With r2SCAN+D4, we obtain for SiC [P4$_{2}$/mnm, no. 136] (-2% uniaxial strain along [100]) an energy difference ΔE with respect to the unstrained lattice of 4.700 meV per atom and a uniaxial stress (+ tensile, − compressive) of -6.784 GPa.
With r2SCAN+rVV10, we obtain for BaPdP$_{2}$ [Amm2, no. 38] a density of electronic states at ε$_{F}$ of 0.50 per eV per atom.
With DFT-r2SCAN, we obtain for Ag2MgSnTe4 [I-4] a bulk modulus K of 40 GPa.
Calculations on CoPt$_{2}$Cu$_{3}$ [Pmmm, no. 47] with HSE12s yield a density of states N(E) averaged over approximately E$_{F}$ ± 0.2 eV of 0.234 states/eV per atom, a near-E$_{F}$ spin polarization of -10.68 % and a maximum spin magnetic moment on a single atom of 2.642 μB.
With DFT-r2SCAN, we obtain for Sc$_{2}$MnMoO$_{6}$ [R3, no. 146] a ΔH$_{f}$ of -2.90 eV per atom.
With MS0, we obtain for HfAuSi$_{2}$ [P4/nmm, no. 129] a ΔH$_{f}$ of -0.26 eV per atom.
With DFT-r2SCAN, we obtain for Fe$_{3}$InGe$_{2}$ [P6/mmm, no. 191] a plasma frequency of 2.27 eV, a root mean square (RMS) electron velocity on the Fermi surface of 3.03 ×10⁵ m/s, a ρ$_{0}$ × λ of 31.6 ×10⁻¹⁶ Ω m², a minimum plasma energy ħω_p of 2.04 eV, a maximum plasma frequency of 2.66 eV and a ρλ along the most favorable axis of 25.4 ×10⁻¹⁶ Ω m².
With r2SCAN+U, we obtain for BaAg$_{2}$NiF$_{6}$ [P2$_{1}$/c, no. 14] a m$_{h}$* (∥ b) of 3.4 m_0, a valence-band hole effective mass at an angle of 19° to a of 6.5 m_0 and a hole mass 19° off the ab-plane normal of 33 m_0.
Calculations on SiClF$_{3}$ [Cmc2$_{1}$, no. 36] with r2SCAN+rVV10 yield a ρ of 2.34 g cm⁻³, an energy relative to competing phases of 8 meV per atom and a cohesive energy of the solid of 4.64 eV per atom.
With DFT-HSE06, we obtain for Fr$_{2}$VI$_{6}$ [R-3m, no. 166] a maximum absolute site-projected moment within V spheres of 1.31 μB.
Calculations on Sc$_{3}$PtSi$_{3}$ [Pnma, no. 62] with DFT-r2SCAN yield a volume of 17.2 Å3/atom.
With DFT-r2SCAN, we obtain for CaAuIn$_{3}$ [I4mm, no. 107] a calculated band gap in the presence of spin-orbit coupling of 0.00 eV.
Calculations on OsO$_{4}$ [I-42m, no. 121] with r2SCAN+rVV10 yield an E_above_hull of 6 meV per atom, a cohesive energy of the solid of 5.01 eV per atom, a ρ of 5.61 g cm⁻³ and a DFT+SOC formation energy of -1.013 eV per atom. Experimentally, OsO4 (C2/c) has a density of 4.91 g/cm³ (295 K) and a formation enthalpy of -394.1 kJ/mol.
Calculations on LaY$_{2}$Mg$_{3}$Ir$_{2}$Pt [Amm2, no. 38] with DFT-r2SCAN yield a CIELAB lightness L* of 79, a CIE a* of 2, a CIELAB b* of -1 and a CIELAB chroma C* of 2.
With r2SCAN+rVV10 with HSE06 band edges, we obtain for $\mathrm{Co_{Sn}}$ in Cs$_{2}$CdSn$_{3}$Se$_{8}$ [P2$_{1}$2$_{1}$2$_{1}$, no. 19] (site 4a at 0.23 0.43 0.98) a zero-phonon line for electron capture in charge state +1 of 1.58 eV, a lattice relaxation energy for electron capture by the +1 charge state of 0.49 eV, a mean phonon energy ħω for electron capture at q = +1 of 18 meV, a S (Huang–Rhys, lower bound) for e⁻ capture at q = +1 of 26.8, a classical electron capture barrier for charge state +1 of 0.61 eV and a luminescence band maximum for radiative capture of an electron by the defect with charge +1 of 1.09 eV.
With DD-RSH-CAM, we obtain for $\mathrm{Bi_{Ti}}$ in monoclinic Bi$_{4}$Ti$_{3}$O$_{12}$ (site 2a at 0.83 0.25 0.49) a (1+/1−) level relative to the valence band maximum of 2.10 eV and a (1+/1−) level's depth below the conduction band minimum of 2.30 eV.
With DFT-r2SCAN, we obtain for NaFeAs [P4/nmm, no. 129] (at 300 K) a cubic force at classical thermal amplitudes (% of harmonic) of 22, a 100 × τ$_{4ph}$⁻¹/τ$_{total}$⁻¹ for heat-carrying modes of 16 and a tunnelling contribution as a percentage of thermal conductivity of 2.
Calculations on Ti$_{2}$VAu [P4/mmm, no. 123] with DFT-PBEsol yield a min. optical phonon freq. at Γ (imag. as negative) of 131.8 cm⁻¹, a ρ$_{ph}$(300 K) in the ab plane of 23.50 μΩ·cm, a c-axis electron-phonon resistivity at room temperature of 34.00 μΩ·cm, an electron-phonon coupling constant λ of 0.554 and an electron mean free path at room temperature of 3.360 nm.
Calculations on Zr$_{5}$NbC$_{3}$ [C2/m, no. 12] with r2SCAN+rVV10 yield a work of adhesion to the MgO(001) surface from r2SCAN with the rVV10 van der Waals correction of 1.32 J/m^2.
With DFT-r2SCAN, we obtain for CuMgInF6 [P42nm] a ΔH$_{f}$ of -2.72 eV per atom.
With DFT-r2SCAN, we obtain for GdRhSi [Pnma] a V$_{zz}$ at the Si nucleus of 1.81 ×10²¹ V/m² and an asymmetry parameter η of the Si EFG tensor of 0.44.
With DFT-HSE06, we obtain for BaSrZnSe$_{3}$ [Pnma, no. 62] a calculated energy band gap of 2.78 eV.
With GW (G0W0 from HSE06), we obtain for K$_{2}$HgSe$_{2}$ [C2/m, no. 12] a calculated energy band gap of 3.67 eV.
Calculations on Sc2ZrNbO [P4/mmm] with DFT-r2SCAN yield a C11 of 187 GPa, a C12 of 97.5 GPa, a C13 of 90.6 GPa, a C33 of 191 GPa, a C44 of 88.4 GPa and a C66 of 73.7 GPa.